Computed values

triclinic ordered Tl$_2$CSe$_{2.5}$S$_{0.5}$ (P1, triclinic) by r2SCAN meta-GGA => average Se nearest-neighbor distance 1.870 Å